- Cs₂Pd₃SnSe₆ [No. 166]: r²SCAN+rVV10 volume of the conventional unit cell (hexagonal axes) 1015 Å³, number of atoms in the cell 36
- Cs₂NaVI₆ [No. 12]: r²SCAN+rVV10 cell volume 812.8 Å³, number of formula units Z 2
- WMoCoAl [F-43m]: DFT (LDA) volume of the unit cell (16 atoms) 215.8 Å³
- CdIn₂Se₄ [No. 121]: DFT-PBE volume of the conventional unit cell (14 atoms) 421.9 Å³